Calculated properties

| formula | symmetry | method | result |
|---|---|---|---|
| monoclinic Sr2Cu6ZnAl | C2/m, monoclinic | r²SCAN | interband ε2 (3 eV) 5.9; interband ε2 (5 eV) 4.0 |
| Ca2PdAl3 | P63/mmc | r²SCAN | interband ε2 (3 eV) 9.4; interband ε2 (5 eV) 6.3 |
| orthorhombic YSn | Cmcm, orthorhombic | r²SCAN | interband ε2 (3 eV) 15; interband ε2 (5 eV) 9.4 |
| cubic BaLaAl4 | F-43m, cubic | r²SCAN | interband ε2 (0.5 eV) 63; interband ε2 (0.75 eV) 78; interband ε2 (1 eV) 44; interband ε2 (1.25 eV) 38; interband ε2 (1.5 eV) 32; interband ε2 (2 eV) 19 |
| orthorhombic La2Re3B7 | Pcca, orthorhombic | r²SCAN | interband ε2 (0.5 eV) 35; interband ε2 (0.75 eV) 31; interband ε2 (1 eV) 27; interband ε2 (1.25 eV) 26; interband ε2 (1.5 eV) 25; interband ε2 (2 eV) 22 |
| orthorhombic Ir2HfSi | Cmcm, orthorhombic | r²SCAN | interband ε2 (3 eV) 17; interband ε2 (5 eV) 11 |
| hexagonal vanadium(II) sulfide (VS) | P-6m2, hexagonal | r²SCAN | interband ε2 (0.5 eV) 37; interband ε2 (0.75 eV) 33; interband ε2 (1 eV) 31; interband ε2 (1.25 eV) 18; interband ε2 (1.5 eV) 17; interband ε2 (2 eV) 20 |
| La2PtO4 | I4/mmm | r²SCAN | interband ε2 (0.5 eV) 0.01; interband ε2 (0.75 eV) 0.00; interband ε2 (1 eV) 0.00; interband ε2 (1.25 eV) 0.01; interband ε2 (1.5 eV) 0.18; interband ε2 (2 eV) 1.1 |
| cubic titanium disulphide | Fd-3m, cubic | r²SCAN | interband ε2 (3 eV) 5.3; interband ε2 (5 eV) 9.4 |
| rhombohedral Ba3Au2 | R-3c, rhombohedral | r²SCAN | interband ε2 (3 eV) 1.1; interband ε2 (5 eV) 4.3 |
| tetragonal Hf3Rh2Cu | P4/mmm, tetragonal | r²SCAN | interband ε2 (3 eV) 6.8; interband ε2 (5 eV) 12 |
| tetragonal TaCu4Au5 | P4/mmm, tetragonal | r²SCAN | interband ε2 (0.5 eV) 118; interband ε2 (0.75 eV) 68; interband ε2 (1 eV) 45; interband ε2 (1.25 eV) 20; interband ε2 (1.5 eV) 11; interband ε2 (2 eV) 10 |
| monoclinic Y3Pt7Si4 | C2/m, monoclinic | r²SCAN | interband ε2 (3 eV) 14; interband ε2 (5 eV) 7.9 |
| hexagonal Zr3Cu4P2 | P-62m, hexagonal | r²SCAN | interband ε2 (0.5 eV) 31; interband ε2 (0.75 eV) 26; interband ε2 (1 eV) 22; interband ε2 (1.25 eV) 21; interband ε2 (1.5 eV) 20; interband ε2 (2 eV) 20 |
| cubic BiMn6O8(PO4) | F-43m, cubic | r2SCAN+U | interband ε2 (3 eV) 2.4; interband ε2 (5 eV) 3.1 |
| PdAgAuSn2 | P4/nmm | r²SCAN | interband ε2 (0.5 eV) 113; interband ε2 (0.75 eV) 76; interband ε2 (1 eV) 53; interband ε2 (1.25 eV) 42; interband ε2 (1.5 eV) 35; interband ε2 (2 eV) 24 |